Calculated properties

trigonal Hf₃CoNi₂Si₃ (P3m1, #156) (+1.5% uniaxial strain along [0001]) was studied in DFT-r2SCAN, where its computed VBM–CBM gap equals 0.0 eV. Within DFT-HSE06, tetragonal Sr₂NbMoO₆ (I4/m, #87) is found to have a computed VBM–CBM gap of 1.9 eV.